First-principles data

## Ga4B6O15 in R3, #146
r2SCAN results
ν of the strongest IR band: 1231 1/cm
IR intensity of the most intense mode: 4193 km/mol
sum of IR intensities: 22224 km/mol
highest infrared-active longitudinal optical mode frequency: 1462 1/cm

## KPr(SO4)2 in P-1
r2SCAN results
ν of the strongest IR band: 1152 1/cm
IR intensity of the most intense mode: 1842 km/mol
sum of IR intensities: 7453 km/mol
highest infrared-active longitudinal optical mode frequency: 1257 1/cm

## Sr5BaS6 in C2/m, #12
r²SCAN+rVV10 and r²SCAN results
ν of the strongest IR band: 178 1/cm
IR intensity of the most intense mode: 964 km/mol
sum of IR intensities: 4217 km/mol
highest infrared-active longitudinal optical mode frequency: 289 1/cm

## tetragonal Cu2S
r2SCAN results
ν of the strongest IR band: 297 1/cm
IR intensity of the most intense mode: 149 km/mol
sum of IR intensities: 323 km/mol
highest infrared-active longitudinal optical mode frequency: 326 1/cm

## FeCuSr2O3S in P4/nmm, #129
r²SCAN and PBEsol+U results
ν of the strongest IR band: 301 1/cm
IR intensity of the most intense mode: 2036 km/mol
sum of IR intensities: 5566 km/mol
highest infrared-active longitudinal optical mode frequency: 663 1/cm

## Gd5O10Se2Br3 in C2/m, #12
r²SCAN and HSE06 results
ν of the strongest IR band: 328 1/cm
IR intensity of the most intense mode: 2160 km/mol
sum of IR intensities: 13008 km/mol
highest infrared-active longitudinal optical mode frequency: 918 1/cm

## K3SbTe3 in P213
r²SCAN+rVV10 and r²SCAN results
ν of the strongest IR band: 165 1/cm
IR intensity of the most intense mode: 146 km/mol
sum of IR intensities: 607 km/mol
highest infrared-active longitudinal optical mode frequency: 177 1/cm

## CdBaSbF in P4/nmm, #129
r²SCAN+rVV10 and r²SCAN results
ν of the strongest IR band: 235 1/cm
IR intensity of the most intense mode: 369 km/mol
sum of IR intensities: 1198 km/mol
highest infrared-active longitudinal optical mode frequency: 309 1/cm

## SnV2O7 in Pa-3
r2SCAN results
ν of the strongest IR band: 894 1/cm
IR intensity of the most intense mode: 7142 km/mol
sum of IR intensities: 12667 km/mol
highest infrared-active longitudinal optical mode frequency: 1046 1/cm

## NH4VO(PO4)·H2O in P2_1, #4
r²SCAN+U+rVV10 and HSE06 results
ν of the strongest IR band: 3326 1/cm
IR intensity of the most intense mode: 2428 km/mol
sum of IR intensities: 15363 km/mol
highest infrared-active longitudinal optical mode frequency: 3549 1/cm

## HoLiS2 in R-3m, #166
r2SCAN results
ν of the strongest IR band: 183 1/cm
IR intensity of the most intense mode: 1480 km/mol
sum of IR intensities: 2171 km/mol
highest infrared-active longitudinal optical mode frequency: 362 1/cm

## ZrF4 in P2_1/c, #14
r2SCAN results
ν of the strongest IR band: 465 1/cm
IR intensity of the most intense mode: 403 km/mol
sum of IR intensities: 2396 km/mol
highest infrared-active longitudinal optical mode frequency: 665 1/cm

## VCrO3 in R-3, #148
r²SCAN+U and HSE06 results
ν of the strongest IR band: 502 1/cm
IR intensity of the most intense mode: 2427 km/mol
sum of IR intensities: 4686 km/mol
highest infrared-active longitudinal optical mode frequency: 730 1/cm

## AlFeTeO6 in P-31c, #163
r²SCAN+U and HSE06 results
ν of the strongest IR band: 550 1/cm
IR intensity of the most intense mode: 2683 km/mol
sum of IR intensities: 8282 km/mol
highest infrared-active longitudinal optical mode frequency: 793 1/cm

## CuLuO2 in P6_3/mmc, #194
r2SCAN results
ν of the strongest IR band: 319 1/cm
IR intensity of the most intense mode: 1249 km/mol
sum of IR intensities: 2056 km/mol
highest infrared-active longitudinal optical mode frequency: 723 1/cm

## Nd2(C3H2O6)3·6H2O in R32
r²SCAN+rVV10 and r²SCAN results
ν of the strongest IR band: 2979 1/cm
IR intensity of the most intense mode: 7969 km/mol
sum of IR intensities: 62149 km/mol
highest infrared-active longitudinal optical mode frequency: 3609 1/cm

## TiMn2Sr3O9 in P-3m1, #164
r²SCAN+U and HSE06 results
ν of the strongest IR band: 247 1/cm
IR intensity of the most intense mode: 12953 km/mol
sum of IR intensities: 30429 km/mol
highest infrared-active longitudinal optical mode frequency: 801 1/cm

## KTaB2O6 in Pmn21
r2SCAN results
ν of the strongest IR band: 1329 1/cm
IR intensity of the most intense mode: 3318 km/mol
sum of IR intensities: 13092 km/mol
highest infrared-active longitudinal optical mode frequency: 1536 1/cm

## Sn3In4O12 in P1, #1
r2SCAN results
ν of the strongest IR band: 414 1/cm
IR intensity of the most intense mode: 1751 km/mol
sum of IR intensities: 13275 km/mol
highest infrared-active longitudinal optical mode frequency: 716 1/cm

## ZnVO3 in Cmcm
PBEsol+U results
ν of the strongest IR band: 502 1/cm
IR intensity of the most intense mode: 1159 km/mol
sum of IR intensities: 3457 km/mol
highest infrared-active longitudinal optical mode frequency: 1049 1/cm

## CdKCl3 in Pnma, #62
r²SCAN+rVV10 and r²SCAN results
ν of the strongest IR band: 166 1/cm
IR intensity of the most intense mode: 133 km/mol
sum of IR intensities: 613 km/mol
highest infrared-active longitudinal optical mode frequency: 263 1/cm

## Ag3SbF12 in P-1
PBEsol+U results
ν of the strongest IR band: 472 1/cm
IR intensity of the most intense mode: 997 km/mol
sum of IR intensities: 3705 km/mol
highest infrared-active longitudinal optical mode frequency: 663 1/cm

## Tl6SCl4 in P4/mnc, #128
r²SCAN+rVV10 and r²SCAN results
ν of the strongest IR band: 90 1/cm
IR intensity of the most intense mode: 1180 km/mol
sum of IR intensities: 3001 km/mol
highest infrared-active longitudinal optical mode frequency: 242 1/cm

## InBS2 in R-3m, #166
r2SCAN results
ν of the strongest IR band: 741 1/cm
IR intensity of the most intense mode: 389 km/mol
sum of IR intensities: 1697 km/mol
highest infrared-active longitudinal optical mode frequency: 752 1/cm

## ZrSc3Ag3S8 in R-3m, #166
r2SCAN results
ν of the strongest IR band: 185 1/cm
IR intensity of the most intense mode: 3919 km/mol
sum of IR intensities: 9690 km/mol
highest infrared-active longitudinal optical mode frequency: 357 1/cm

## AlMg2AgS4 in I-42m, #121
r2SCAN results
ν of the strongest IR band: 430 1/cm
IR intensity of the most intense mode: 983 km/mol
sum of IR intensities: 2981 km/mol
highest infrared-active longitudinal optical mode frequency: 478 1/cm

## Co3(AsO4)2 in P21/c
r²SCAN+U and HSE06 results
ν of the strongest IR band: 717 1/cm
IR intensity of the most intense mode: 1011 km/mol
sum of IR intensities: 7263 km/mol
highest infrared-active longitudinal optical mode frequency: 919 1/cm

## GaCo4CuS8 in F-43m, #216
r2SCAN results
ν of the strongest IR band: 335 1/cm
IR intensity of the most intense mode: 465 km/mol
sum of IR intensities: 751 km/mol
highest infrared-active longitudinal optical mode frequency: 400 1/cm

## AgCr3O8 in C2/m
r²SCAN+U and HSE06 results
ν of the strongest IR band: 789 1/cm
IR intensity of the most intense mode: 4032 km/mol
sum of IR intensities: 10602 km/mol
highest infrared-active longitudinal optical mode frequency: 1007 1/cm

## Sn2SeS in P2_1/m, #11
r²SCAN+rVV10 and r²SCAN results
ν of the strongest IR band: 127 1/cm
IR intensity of the most intense mode: 457 km/mol
sum of IR intensities: 2271 km/mol
highest infrared-active longitudinal optical mode frequency: 270 1/cm

## Ba2NdRuO6 in C2/m
r²SCAN and HSE06 results
ν of the strongest IR band: 512 1/cm
IR intensity of the most intense mode: 2615 km/mol
sum of IR intensities: 13574 km/mol
highest infrared-active longitudinal optical mode frequency: 710 1/cm

## Bi4TeS5 in C2/m, #12
r²SCAN+rVV10 and r²SCAN results
ν of the strongest IR band: 54 1/cm
IR intensity of the most intense mode: 2590 km/mol
sum of IR intensities: 12903 km/mol
highest infrared-active longitudinal optical mode frequency: 283 1/cm